Sr3PtBi2 (Pnma); r²SCAN+rVV10; computed energy gap including spin-orbit interaction 0.00 eV